When CuCo2Hf4 (R-3m) (ε_[0001] = -2.4%, uniaxial) is calculated with PBEsol+DMFT, the maximum PM-phase persistent d-shell moment is 0.238 Bohr magnetons, the largest instantaneous d-shell moment m_inst is 1.453 Bohr magnetons and the mass enhancement m*/m is 1.168.
We ran PBEsol+DMFT on MoSe2 (R-3m) and found that its maximum PM-phase persistent d-shell moment is 0.092 Bohr magnetons, its largest instantaneous d-shell moment m_inst is 1.796 Bohr magnetons and its mass enhancement m*/m is 1.119.
We ran PBEsol+DMFT on CrWSb4 (I422) and found that its maximum PM-phase persistent d-shell moment is 2.899 Bohr magnetons and its largest instantaneous d-shell moment m_inst is 3.301 Bohr magnetons.
When In4AuCo2Ti4 (P2/m) is calculated with PBEsol+DMFT, the maximum PM-phase persistent d-shell moment is 0.210 Bohr magnetons, the largest instantaneous d-shell moment m_inst is 1.654 Bohr magnetons and the mass enhancement m*/m is 1.236.